Cu3BiSe4 (Pmn21), (110) surface, 10.4 Å film | DFT (r2SCAN) | specific surface energy 0.28 J/m²
SrCu2O2 (I41/amd), (100) surface | DFT (r2SCAN) | specific surface energy 0.74 J/m²
α-GaO(OH) (Pnma), (100) surface | r2SCAN+rVV10 | specific surface energy 0.83 J/m²
Ra4ZrO6 (R-3c, #167), (01-11) slab | DFT (r2SCAN) | specific surface energy 0.70 J/m²
HfNb11 (Cmmm, #65), (010) slab, 7.0-Å-thick slab | AM05 (remark: doubtful: it includes the strain energy of another functional's geometry) | specific surface energy 2.46 J/m²
Cu2GeSb2S6 (Cm, #8), (010) slab | r2SCAN+rVV10 | specific surface energy 0.41 J/m²
LaSi2 (P6/mmm), (11-22) surface | r2SCAN+rVV10 | specific surface energy 0.94 J/m²
Lu2Hf2Ti2Ga3N3 (Cmc21, #36), (010) slab | DFT (r2SCAN) | specific surface energy 1.60 J/m²
Zr4CuO2 (Cmcm), (131) surface | DFT (r2SCAN) | specific surface energy 1.72 J/m²
GdPd6Sn (Fm-3m), (110) surface | DFT (r2SCAN) | specific surface energy 1.47 J/m²
MgAl2GeAs4 (Pmn21, #31), (230) slab | r2SCAN+rVV10 | specific surface energy 0.82 J/m²
Pt3Cu7 (C2/m, #12), (010) slab, 5.6-Å-thick slab | MEAM (force field) | specific surface energy 1.73 J/m²